{"compound": "La2In3Ga", "space_group": "Pmm2", "method": "DFT (r2SCAN)", "plasma energy ħω_p [eV]": 3.44, "Fermi-surface rms average of vF [×10⁵ m/s]": 5.28, "ρ0λ product [×10⁻¹⁶ Ω m²]": 22.9, "smallest intraband plasma frequency [eV]": 2.88, "largest principal value of ωp [eV]": 3.90, "ρ × λ (best axis) [×10⁻¹⁶ Ω m²]": 18.1}
{"compound": "Ta2V3P2", "space_group": "C2/m", "method": "DFT (r2SCAN)", "plasma energy ħω_p [eV]": 3.31, "Fermi-surface rms average of vF [×10⁵ m/s]": 2.82, "ρ0λ product [×10⁻¹⁶ Ω m²]": 14.2, "smallest intraband plasma frequency [eV]": 3.20, "largest principal value of ωp [eV]": 3.42, "ρ × λ (best axis) [×10⁻¹⁶ Ω m²]": 13.2}
{"compound": "Sr2Ag2Au", "space_group": "C2/m", "method": "DFT (r2SCAN)", "plasma energy ħω_p [eV]": 3.42, "Fermi-surface rms average of vF [×10⁵ m/s]": 5.30, "ρ0λ product [×10⁻¹⁶ Ω m²]": 24.6, "smallest intraband plasma frequency [eV]": 3.04, "largest principal value of ωp [eV]": 3.78, "ρ × λ (best axis) [×10⁻¹⁶ Ω m²]": 22.0}
{"compound": "Ca3Ni4Si4N3", "space_group": "I4/mmm", "method": "DFT (r2SCAN)", "plasma energy ħω_p [eV]": 2.66, "Fermi-surface rms average of vF [×10⁵ m/s]": 3.75, "ρ0λ product [×10⁻¹⁶ Ω m²]": 29.4, "smallest intraband plasma frequency [eV]": 1.41, "largest principal value of ωp [eV]": 3.11, "ρ × λ (best axis) [×10⁻¹⁶ Ω m²]": 22.3}
{"compound": "PaTcIn", "space_group": "C2/m", "method": "DFT (r2SCAN)", "plasma energy ħω_p [eV]": 2.44, "Fermi-surface rms average of vF [×10⁵ m/s]": 2.98, "ρ0λ product [×10⁻¹⁶ Ω m²]": 26.5, "smallest intraband plasma frequency [eV]": 2.13, "largest principal value of ωp [eV]": 2.78, "ρ × λ (best axis) [×10⁻¹⁶ Ω m²]": 20.4}
{"compound": "W3Al", "space_group": "Cmmm", "method": "DFT (r2SCAN)", "plasma energy ħω_p [eV]": 5.36, "Fermi-surface rms average of vF [×10⁵ m/s]": 6.56, "ρ0λ product [×10⁻¹⁶ Ω m²]": 11.8, "smallest intraband plasma frequency [eV]": 4.50, "largest principal value of ωp [eV]": 5.95, "ρ × λ (best axis) [×10⁻¹⁶ Ω m²]": 10.0}
{"compound": "BaCuTe2S4", "space_group": "I-42m", "method": "DFT (r2SCAN)", "plasma energy ħω_p [eV]": 3.52, "Fermi-surface rms average of vF [×10⁵ m/s]": 5.15, "ρ0λ product [×10⁻¹⁶ Ω m²]": 21.8, "smallest intraband plasma frequency [eV]": 1.96, "largest principal value of ωp [eV]": 4.08, "ρ × λ (best axis) [×10⁻¹⁶ Ω m²]": 16.6}
{"compound": "EuCoSiN", "space_group": "P4/nmm", "method": "DFT (r2SCAN)", "plasma energy ħω_p [eV]": 1.84, "Fermi-surface rms average of vF [×10⁵ m/s]": 1.62, "ρ0λ product [×10⁻¹⁶ Ω m²]": 27.2, "smallest intraband plasma frequency [eV]": 1.22, "largest principal value of ωp [eV]": 2.08, "ρ × λ (best axis) [×10⁻¹⁶ Ω m²]": 20.6}
{"compound": "Y2Ir3Si", "space_group": "R-3m", "method": "DFT (r2SCAN)", "plasma energy ħω_p [eV]": 4.41, "Fermi-surface rms average of vF [×10⁵ m/s]": 4.73, "ρ0λ product [×10⁻¹⁶ Ω m²]": 12.6, "smallest intraband plasma frequency [eV]": 3.80, "largest principal value of ωp [eV]": 5.43, "ρ × λ (best axis) [×10⁻¹⁶ Ω m²]": 8.44}
{"compound": "Sc3Ru2RhGa3", "space_group": "P-62m", "method": "DFT (r2SCAN)", "plasma energy ħω_p [eV]": 3.19, "Fermi-surface rms average of vF [×10⁵ m/s]": 3.35, "ρ0λ product [×10⁻¹⁶ Ω m²]": 18.2, "smallest intraband plasma frequency [eV]": 3.17, "largest principal value of ωp [eV]": 3.25, "ρ × λ (best axis) [×10⁻¹⁶ Ω m²]": 15.2}
{"compound": "Ho3Ru4Si12", "space_group": "Cmce", "method": "DFT (r2SCAN)", "plasma energy ħω_p [eV]": 1.90, "Fermi-surface rms average of vF [×10⁵ m/s]": 3.35, "ρ0λ product [×10⁻¹⁶ Ω m²]": 49.4, "smallest intraband plasma frequency [eV]": 1.86, "largest principal value of ωp [eV]": 1.92, "ρ × λ (best axis) [×10⁻¹⁶ Ω m²]": 48.7}
{"compound": "La2MgCBi", "space_group": "P4/mmm", "method": "r2SCAN+rVV10", "plasma energy ħω_p [eV]": 3.44, "Fermi-surface rms average of vF [×10⁵ m/s]": 5.60, "ρ0λ product [×10⁻¹⁶ Ω m²]": 23.6, "smallest intraband plasma frequency [eV]": 3.10, "largest principal value of ωp [eV]": 4.04, "ρ × λ (best axis) [×10⁻¹⁶ Ω m²]": 18.3}
{"compound": "SrScAs", "space_group": "P4/nmm", "method": "r2SCAN+rVV10", "plasma energy ħω_p [eV]": 2.31, "Fermi-surface rms average of vF [×10⁵ m/s]": 3.27, "ρ0λ product [×10⁻¹⁶ Ω m²]": 33.4, "smallest intraband plasma frequency [eV]": 2.06, "largest principal value of ωp [eV]": 2.43, "ρ × λ (best axis) [×10⁻¹⁶ Ω m²]": 27.9}
{"compound": "Ag5Se2F", "space_group": "Cm", "method": "DFT (r2SCAN)", "plasma energy ħω_p [eV]": 1.30, "Fermi-surface rms average of vF [×10⁵ m/s]": 2.60, "ρ0λ product [×10⁻¹⁶ Ω m²]": 86.0, "smallest intraband plasma frequency [eV]": 0.95, "largest principal value of ωp [eV]": 1.62, "ρ × λ (best axis) [×10⁻¹⁶ Ω m²]": 50.0}
{"compound": "Fe3Ni2Ir", "space_group": "Cmmm", "method": "DFT (r2SCAN)", "plasma energy ħω_p [eV]": 4.03, "Fermi-surface rms average of vF [×10⁵ m/s]": 3.11, "ρ0λ product [×10⁻¹⁶ Ω m²]": 10.4, "smallest intraband plasma frequency [eV]": 1.72, "largest principal value of ωp [eV]": 5.00, "ρ × λ (best axis) [×10⁻¹⁶ Ω m²]": 7.07}
{"compound": "Pt3BiSbSe2", "space_group": "C2/m", "method": "DFT (r2SCAN)", "plasma energy ħω_p [eV]": 3.42, "Fermi-surface rms average of vF [×10⁵ m/s]": 5.99, "ρ0λ product [×10⁻¹⁶ Ω m²]": 26.8, "smallest intraband plasma frequency [eV]": 2.46, "largest principal value of ωp [eV]": 3.92, "ρ × λ (best axis) [×10⁻¹⁶ Ω m²]": 20.6}
{"compound": "MgCoRhSi", "space_group": "F-43m", "method": "DFT (r2SCAN)", "plasma energy ħω_p [eV]": 4.36, "Fermi-surface rms average of vF [×10⁵ m/s]": 5.84, "ρ0λ product [×10⁻¹⁶ Ω m²]": 16.4}
{"compound": "HfPd2Ga2", "space_group": "Pmmn", "method": "DFT (r2SCAN)", "plasma energy ħω_p [eV]": 3.86, "Fermi-surface rms average of vF [×10⁵ m/s]": 4.72, "ρ0λ product [×10⁻¹⁶ Ω m²]": 16.4, "smallest intraband plasma frequency [eV]": 2.38, "largest principal value of ωp [eV]": 4.96, "ρ × λ (best axis) [×10⁻¹⁶ Ω m²]": 10.2}
{"compound": "Li2ScPaTe4", "space_group": "P2/m", "method": "r2SCAN+rVV10", "plasma energy ħω_p [eV]": 1.10, "Fermi-surface rms average of vF [×10⁵ m/s]": 1.99, "ρ0λ product [×10⁻¹⁶ Ω m²]": 84.8, "smallest intraband plasma frequency [eV]": 0.28, "largest principal value of ωp [eV]": 1.52, "ρ × λ (best axis) [×10⁻¹⁶ Ω m²]": 46.2}
{"compound": "Ca5La", "space_group": "Amm2", "method": "DFT (r2SCAN)", "plasma energy ħω_p [eV]": 1.51, "Fermi-surface rms average of vF [×10⁵ m/s]": 2.25, "ρ0λ product [×10⁻¹⁶ Ω m²]": 53.0, "smallest intraband plasma frequency [eV]": 1.14, "largest principal value of ωp [eV]": 1.94, "ρ × λ (best axis) [×10⁻¹⁶ Ω m²]": 33.8}
{"compound": "Pt3Ga4", "space_group": "C2/m", "method": "DFT (r2SCAN)", "plasma energy ħω_p [eV]": 4.90, "Fermi-surface rms average of vF [×10⁵ m/s]": 6.81, "ρ0λ product [×10⁻¹⁶ Ω m²]": 15.6, "smallest intraband plasma frequency [eV]": 3.77, "largest principal value of ωp [eV]": 5.93, "ρ × λ (best axis) [×10⁻¹⁶ Ω m²]": 11.2}
{"compound": "AgSb2", "space_group": "P-3m1", "method": "r2SCAN+rVV10", "plasma energy ħω_p [eV]": 7.41, "Fermi-surface rms average of vF [×10⁵ m/s]": 12.2, "ρ0λ product [×10⁻¹⁶ Ω m²]": 11.4, "smallest intraband plasma frequency [eV]": 6.99, "largest principal value of ωp [eV]": 7.61, "ρ × λ (best axis) [×10⁻¹⁶ Ω m²]": 10.8}
{"compound": "SrNb2Ir2", "space_group": "I4/mmm", "method": "DFT (r2SCAN)", "plasma energy ħω_p [eV]": 3.63, "Fermi-surface rms average of vF [×10⁵ m/s]": 4.50, "ρ0λ product [×10⁻¹⁶ Ω m²]": 17.7, "smallest intraband plasma frequency [eV]": 2.97, "largest principal value of ωp [eV]": 3.91, "ρ × λ (best axis) [×10⁻¹⁶ Ω m²]": 15.6}
{"compound": "La5Si3C", "space_group": "P6_3/mcm", "method": "DFT (r2SCAN)", "plasma energy ħω_p [eV]": 1.46, "Fermi-surface rms average of vF [×10⁵ m/s]": 1.44, "ρ0λ product [×10⁻¹⁶ Ω m²]": 37.0, "smallest intraband plasma frequency [eV]": 1.10, "largest principal value of ωp [eV]": 2.00, "ρ × λ (best axis) [×10⁻¹⁶ Ω m²]": 20.1}
{"compound": "Ca2MgNi2", "space_group": "Immm", "method": "DFT (r2SCAN)", "plasma energy ħω_p [eV]": 4.37, "Fermi-surface rms average of vF [×10⁵ m/s]": 5.63, "ρ0λ product [×10⁻¹⁶ Ω m²]": 15.2, "smallest intraband plasma frequency [eV]": 3.76, "largest principal value of ωp [eV]": 4.72, "ρ × λ (best axis) [×10⁻¹⁶ Ω m²]": 12.9}
{"compound": "La2TiPt4Sn3", "space_group": "P-4m2", "method": "DFT (r2SCAN)", "plasma energy ħω_p [eV]": 3.02, "Fermi-surface rms average of vF [×10⁵ m/s]": 3.62, "ρ0λ product [×10⁻¹⁶ Ω m²]": 22.6, "smallest intraband plasma frequency [eV]": 1.03, "largest principal value of ωp [eV]": 3.62, "ρ × λ (best axis) [×10⁻¹⁶ Ω m²]": 15.9}
{"compound": "La4As2P", "space_group": "Cmcm", "method": "r2SCAN+rVV10", "plasma energy ħω_p [eV]": 2.09, "Fermi-surface rms average of vF [×10⁵ m/s]": 3.08, "ρ0λ product [×10⁻¹⁶ Ω m²]": 37.0, "smallest intraband plasma frequency [eV]": 1.09, "largest principal value of ωp [eV]": 2.57, "ρ × λ (best axis) [×10⁻¹⁶ Ω m²]": 25.2}
{"compound": "La4Pd12Zn", "space_group": "Im-3m", "method": "DFT (r2SCAN)", "plasma energy ħω_p [eV]": 3.03, "Fermi-surface rms average of vF [×10⁵ m/s]": 6.61, "ρ0λ product [×10⁻¹⁶ Ω m²]": 38.4}
{"compound": "Ni3Ge2", "space_group": "Pnma", "method": "DFT (r2SCAN)", "plasma energy ħω_p [eV]": 3.62, "Fermi-surface rms average of vF [×10⁵ m/s]": 3.35, "ρ0λ product [×10⁻¹⁶ Ω m²]": 13.9, "smallest intraband plasma frequency [eV]": 2.71, "largest principal value of ωp [eV]": 4.58, "ρ × λ (best axis) [×10⁻¹⁶ Ω m²]": 9.65}
{"compound": "Mg3Rh3Ge", "space_group": "R-3m", "method": "DFT (r2SCAN)", "plasma energy ħω_p [eV]": 3.76, "Fermi-surface rms average of vF [×10⁵ m/s]": 7.33, "ρ0λ product [×10⁻¹⁶ Ω m²]": 26.8, "smallest intraband plasma frequency [eV]": 3.54, "largest principal value of ωp [eV]": 3.87, "ρ × λ (best axis) [×10⁻¹⁶ Ω m²]": 25.2}
{"compound": "FeRh2Zn", "space_group": "Fm-3m", "method": "DFT (r2SCAN)", "plasma energy ħω_p [eV]": 5.10, "Fermi-surface rms average of vF [×10⁵ m/s]": 5.90, "ρ0λ product [×10⁻¹⁶ Ω m²]": 13.5, "spin polarisation of the current [%]": 60}
{"compound": "NiPd8Cu2", "space_group": "C2/m", "method": "DFT (r2SCAN)", "plasma energy ħω_p [eV]": 4.18, "Fermi-surface rms average of vF [×10⁵ m/s]": 3.21, "ρ0λ product [×10⁻¹⁶ Ω m²]": 12.4, "smallest intraband plasma frequency [eV]": 3.81, "largest principal value of ωp [eV]": 4.45, "ρ × λ (best axis) [×10⁻¹⁶ Ω m²]": 10.9}